DFT results

1. tetragonal CuAu4 [I4/mmm]: HSE06 volume per atom 16.5 Å^3/atom
2. tetragonal Ga3Ir [P4_2/mnm]: r2SCAN volume per atom 17.6 Å^3/atom